Computed values

Ru₄YGe₂ (P4₂/mnm), (110) surface | r2SCAN | adsorption energy of whole N2 in r2SCAN -0.94 eV